Computed values

When Sn₄PdNi₃Ca₂ in P-4m2 is calculated with DFT (r2SCAN), the energy above hull (E_hull) is 46 meV atom⁻¹, the E_coh is 3.99 eV per atom, the DOS at EF is 0.50 per eV per atom, the unenhanced Sommerfeld coefficient γ is 11.8 mJ/(mol K²), the ρ_calc is 6.86 g cm⁻³ and the formation energy with SOC is -0.464 eV per atom.